Calculated properties

HSE06 + SOC predicts that holes in ZnInGaTeSe3 in P1 has a thermopower at 900 K for a doping level of 1e+18 cm⁻³ of 658 μV/K, a thermopower at 900 K for a doping level of 1e+19 cm⁻³ of 461 μV/K, a thermopower at 900 K for a doping level of 1e+20 cm⁻³ of 274 μV/K and a thermopower at 900 K for a doping level of 1e+21 cm⁻³ of 126 μV/K.

r2SCAN + SOC gives hole-type charge carriers in ZrPt2Ba3O9 in P63/mmc, no. 194 a thermopower at 900 K for a doping level of 1e+18 cm⁻³ of 802 μV/K, a thermopower at 900 K for a doping level of 1e+19 cm⁻³ of 604 μV/K, a thermopower at 900 K for a doping level of 1e+20 cm⁻³ of 406 μV/K and a thermopower at 900 K for a doping level of 1e+21 cm⁻³ of 207 μV/K.

HSE06 + SOC gives mobile electrons in CaSrAs2O7 in P-1, no. 2 a thermopower at 900 K for a doping level of 1e+18 cm⁻³ of -541 μV/K, a thermopower at 900 K for a doping level of 1e+19 cm⁻³ of -344 μV/K and a thermopower at 900 K for a doping level of 1e+20 cm⁻³ of -162 μV/K.

r2SCAN + SOC gives electrons in Zn3(AsO4)2 in P21/c a thermopower at 900 K for a doping level of 1e+18 cm⁻³ of -505 μV/K, a thermopower at 900 K for a doping level of 1e+19 cm⁻³ of -309 μV/K and a thermopower at 900 K for a doping level of 1e+20 cm⁻³ of -134 μV/K.

HSE06 + SOC predicts that mobile electrons in barium nitridoborate in P212121, no. 19 has a thermopower at 900 K for a doping level of 1e+18 cm⁻³ of -660 μV/K, a thermopower at 900 K for a doping level of 1e+19 cm⁻³ of -461 μV/K, a thermopower at 900 K for a doping level of 1e+20 cm⁻³ of -264 μV/K and a thermopower at 900 K for a doping level of 1e+21 cm⁻³ of -89 μV/K.

r2SCAN + SOC gives hole-type charge carriers in ZnCa2O3 in Cmc21, no. 36 a thermopower at 900 K for a doping level of 1e+18 cm⁻³ of 831 μV/K, a thermopower at 900 K for a doping level of 1e+19 cm⁻³ of 633 μV/K, a thermopower at 900 K for a doping level of 1e+20 cm⁻³ of 434 μV/K and a thermopower at 900 K for a doping level of 1e+21 cm⁻³ of 234 μV/K.

HSE06 + SOC gives holes in WS2 in P-6m2 a thermopower at 900 K for a doping level of 1e+18 cm⁻³ of 590 μV/K, a thermopower at 900 K for a doping level of 1e+19 cm⁻³ of 393 μV/K, a thermopower at 900 K for a doping level of 1e+20 cm⁻³ of 211 μV/K and a thermopower at 900 K for a doping level of 1e+21 cm⁻³ of 92 μV/K.

HSE06 + SOC predicts that hole-type charge carriers in GaPt5P in P4/mmm, no. 123 has a thermopower at 900 K for a doping level of 1e+18 cm⁻³ of 2 μV/K, a thermopower at 900 K for a doping level of 1e+19 cm⁻³ of 2 μV/K, a thermopower at 900 K for a doping level of 1e+20 cm⁻³ of 3 μV/K and a thermopower at 900 K for a doping level of 1e+21 cm⁻³ of 11 μV/K.

HSE06 + SOC gives hole-type charge carriers in rubidium cadmium bromide in Pnma, no. 62 a thermopower at 900 K for a doping level of 1e+18 cm⁻³ of 807 μV/K, a thermopower at 900 K for a doping level of 1e+19 cm⁻³ of 609 μV/K, a thermopower at 900 K for a doping level of 1e+20 cm⁻³ of 410 μV/K and a thermopower at 900 K for a doping level of 1e+21 cm⁻³ of 215 μV/K.

r2SCAN + SOC predicts that hole-type charge carriers in AlZnAsS in R3m, no. 160 has a thermopower at 900 K for a doping level of 1e+18 cm⁻³ of 643 μV/K, a thermopower at 900 K for a doping level of 1e+19 cm⁻³ of 446 μV/K, a thermopower at 900 K for a doping level of 1e+20 cm⁻³ of 261 μV/K and a thermopower at 900 K for a doping level of 1e+21 cm⁻³ of 111 μV/K.

HSE06 + SOC gives electrons in Ge2P2S6 in Pc a thermopower at 900 K for a doping level of 1e+18 cm⁻³ of -664 μV/K, a thermopower at 900 K for a doping level of 1e+19 cm⁻³ of -466 μV/K, a thermopower at 900 K for a doping level of 1e+20 cm⁻³ of -270 μV/K and a thermopower at 900 K for a doping level of 1e+21 cm⁻³ of -98 μV/K.

HSE06 + SOC gives electrons in MgGeSe2 in P-3m1 a thermopower at 900 K for a doping level of 1e+18 cm⁻³ of -576 μV/K, a thermopower at 900 K for a doping level of 1e+19 cm⁻³ of -388 μV/K, a thermopower at 900 K for a doping level of 1e+20 cm⁻³ of -240 μV/K and a thermopower at 900 K for a doping level of 1e+21 cm⁻³ of -126 μV/K.

HSE06 + SOC predicts that hole-type charge carriers in NiTa2Se7 in C2/m, no. 12 has a thermopower at 900 K for a doping level of 1e+18 cm⁻³ of -2 μV/K, a thermopower at 900 K for a doping level of 1e+19 cm⁻³ of -1 μV/K, a thermopower at 900 K for a doping level of 1e+20 cm⁻³ of 8 μV/K and a thermopower at 900 K for a doping level of 1e+21 cm⁻³ of 53 μV/K.

HSE06 + SOC predicts that holes in C9H9Br2CuN2 in C2/m (remark: The holes are so heavy that they may hop rather than move in bands, which the calculation assumes) has a thermopower at 900 K for a doping level of 1e+19 cm⁻³ of 578 μV/K, a thermopower at 900 K for a doping level of 1e+20 cm⁻³ of 443 μV/K and a thermopower at 900 K for a doping level of 1e+21 cm⁻³ of 247 μV/K.

HSE06 + SOC predicts that mobile electrons in NbYN2 in P63/mmc, no. 194 has a thermopower at 900 K for a doping level of 1e+19 cm⁻³ of -234 μV/K, a thermopower at 900 K for a doping level of 1e+20 cm⁻³ of -229 μV/K and a thermopower at 900 K for a doping level of 1e+21 cm⁻³ of -106 μV/K.

r2SCAN + SOC gives holes in CaSn4Te5 in I4/mmm (remark: The undoped crystal's own electrons and holes change the coefficient by 10 μV/K or more up to 10¹⁹ per cm³ at 600 K and up to 10¹⁹ at 900 K, and the second set's often at heavier doping and lower temperature too. Those values hang on the gap, and on giving electrons and holes the same relaxation time. r2SCAN usually makes a gap too narrow. HSE06 gives these bands a gap of 0.32 eV) a thermopower at 900 K for a doping level of 1e+18 cm⁻³ of 95 μV/K, a thermopower at 900 K for a doping level of 1e+19 cm⁻³ of 171 μV/K, a thermopower at 900 K for a doping level of 1e+20 cm⁻³ of 182 μV/K and a thermopower at 900 K for a doping level of 1e+21 cm⁻³ of 71 μV/K.